Calculated properties

1. Si, complex of substitutional antimony and substitutional nitrogen: HSE06 binding energy (positive if they attract) (N_Si(-1) + Sb_Si(+1) → N_Si–Sb_Si(0)) 1.45 eV
2. In2TeSe2 (I4_1md), hole-type charge carriers: HSE06 with spin–orbit coupling Seebeck coefficient at 900 K (doping 1e+18 per cm³) 662 μV/K, Seebeck coefficient at 900 K (doping 1e+19 per cm³) 464 μV/K, Seebeck coefficient at 900 K (doping 1e+20 per cm³) 275 μV/K, Seebeck coefficient at 900 K (doping 1e+21 per cm³) 119 μV/K
3. Bi2SbSe3 (P-3m1): r2SCAN+rVV10 electrons per atom (filled shells, Bi 6s) 2.0, band centre from the Fermi level (filled shells, Bi 6s) -11.21 eV, electrons per atom (filled shells, Bi 6p) 2.4, electrons per atom (filled shells, Sb 5s) 1.8, band centre from the Fermi level (filled shells, Sb 5s) -8.86 eV, electrons per atom (filled shells, Sb 5p) 3.1
4. NbIrPb (F-43m): LDA (remark: without LO-TO splitting) highest zone-center phonon frequency 186 cm-1
5. intermetallic Sc2ZnIn5 (Amm2): r2SCAN elastic constant (C44) 23.6 GPa, elastic constant (C55) 33.5 GPa, elastic constant (C66) 33.5 GPa
6. Tl2LaP2S7 (C2/m): HSE06 theoretical band gap 3.1 eV
7. strontium magnesium arsenide Sr2Mg2As3 (C2/m): HSE06 with spin–orbit coupling undoped conductivity over relaxation time (best conducting, 600 K) 0.00095 ×10¹⁸ per Ω m s, undoped conductivity over relaxation time (best conducting, 900 K) 0.039 ×10¹⁸ per Ω m s, undoped conductivity over relaxation time (second, 600 K) 0.00044 ×10¹⁸ per Ω m s, undoped conductivity over relaxation time (second, 900 K) 0.016 ×10¹⁸ per Ω m s, undoped conductivity over relaxation time (third, 600 K) 9.4e-05 ×10¹⁸ per Ω m s, undoped conductivity over relaxation time (third, 900 K) 0.0033 ×10¹⁸ per Ω m s
8. cesium calcium cadmium chloride Cs2CaCdCl6 (Fm-3m): r2SCAN r2SCAN gap without the coupling 4.87 eV